compound	space group	method	result
Pb2RuTiO6	I4/m	GGA-PBEsol	volume of the conventional unit cell (Z = 2) 241.4 Å³; volume per atom 12.07 Å³
Cs2CuCl3Br	I4mm	GGA-PBEsol	volume of the conventional unit cell 419.8 Å³; number of atoms in the cell 14; volume per atom 29.99 Å³
hexagonal Laves phase LaOs2	-	GGA-PBE	volume of the conventional unit cell 232.4 Å³; number of atoms in the cell 12; volume per atom 19.37 Å³
Co3Al5	Pm	PET-OMat-S (machine-learned potential)	volume of the conventional unit cell (8 atoms) 103.2 Å³
Al1 As6 In5	P-31m	MS1	volume of the conventional unit cell (Z = 1) 268.9 Å³
Ba2 Bi2 O2 Se3	C2/m	LDA	volume of the conventional unit cell 457.1 Å³; number of formula units Z 2
Fe4 Ni1 Pt3	Pmmm	GGA-PBEsol	volume of the conventional unit cell 102.3 Å³; number of atoms in the cell 8
Br1 H1 O1 Sr1	P6_3mc	r²SCAN	volume of the conventional unit cell 161.4 Å³; number of formula units Z 2
Cd1 Te4 Y2	Pnma	r2SCAN+rVV10	volume of the conventional unit cell 969.9 Å³; number of formula units Z 4
Ag1 W1	Cmme	EAM (force field)	volume of the conventional unit cell (Z = 4) 136.3 Å³
La5 Ru1 Si2	Pbam	r²SCAN	volume of the conventional unit cell (Z = 2) 457.0 Å³; volume per atom 28.56 Å³
As1 S1 Sc3 Se1	P3m1	r2SCAN+rVV10	volume of the conventional unit cell (6 atoms) 116.0 Å³
Ba3 Mn1 Ni1 O6	C2/c	PBE+U	volume of the conventional unit cell 674.1 Å³; number of atoms in the cell 44; volume per atom 15.32 Å³
Cl6 Li1 Rb2 W1	P-6m2	r²SCAN	volume of the conventional unit cell 519.2 Å³; number of atoms in the cell 20
Ge4 Hf1 S6	P-1	r2SCAN+rVV10	volume of the conventional unit cell 253.1 Å³; number of atoms in the cell 11
As1 Ni1 O6 V1	Cc	GGA-PBEsol	volume of the conventional unit cell 450.5 Å³; number of atoms in the cell 36
Pt3Ag2	P-3m1	GGA-PBEsol	volume of the conventional unit cell 77.58 Å³; number of formula units Z 1
In1 N2 Y1	P4/mmm	GGA-PBE	volume of the conventional unit cell 55.80 Å³; number of formula units Z 1
Ru2NbGa	I4/mmm	r²SCAN	volume of the conventional unit cell (32 atoms) 466.6 Å³
Ge5 Si4 Sn1	I-4m2	GGA-PBE	volume of the conventional unit cell 466.7 Å³; number of formula units Z 2; volume per atom 23.33 Å³
As1 Bi2 Ru6 Sb1 Ti4	Cm	GGA-PBEsol	volume of the conventional unit cell 465.4 Å³; number of formula units Z 2
Ge1 Si2	C2/c	LDA	volume of the conventional unit cell 485.4 Å³; number of formula units Z 8
Zr7O8N4	P1	r²SCAN	volume of the conventional unit cell 232.6 Å³; number of atoms in the cell 19
ordered AgBr0.5Cl0.5	P4/mmm	PET-OMAD-S (machine-learned potential)	volume of the conventional unit cell 86.24 Å³; number of atoms in the cell 4